DFT results

DFT (r2SCAN) predicts that ordered Hf0.75Zr0.25N (P-6m2, No. 187) has a lowest optical phonon frequency at Γ (imaginary shown as negative) of 92.27 cm⁻¹. DFT (PBE) gives ordered In0.5Ga0.5N (P3m1, No. 156) (in the InAlN2 lattice) a lowest optical phonon frequency at Γ (imaginary shown as negative) of 101.7 cm⁻¹. SevenNet-0 (machine-learned potential) gives Cu2NiSn (Pmmn, No. 59) a lowest optical phonon frequency at Γ (imaginary shown as negative) of 73.22 cm⁻¹. DFT (PBEsol) gives rutile osmium(IV) oxide (+1% (001) biaxial strain) a lowest optical phonon frequency at Γ (imaginary shown as negative) of 153.7 cm⁻¹, a ρab (phonon-limited, 300 K) of 38.55 μΩ cm, a phonon-induced electrical resistivity in the c direction at 300 K of 42.78 μΩ cm, a λ of 1.011 and a mean free path of electrons at 300 K of 5.529 nm. In the lab, unstrained OsO2 (P42/mnm) shows a resistivity of 60 μΩ cm (single crystal, 300 K, approximate) and a resistivity of 60 μΩ cm (300 K).